Simulation summary

monoclinic Au5Sc (C2/m) by r2SCAN → elastic constant (C11) 182 GPa, elastic constant (C12) 131 GPa, elastic constant (C13) 111 GPa, elastic constant (C22) 172 GPa, elastic constant (C23) 129 GPa, elastic constant (C33) 147 GPa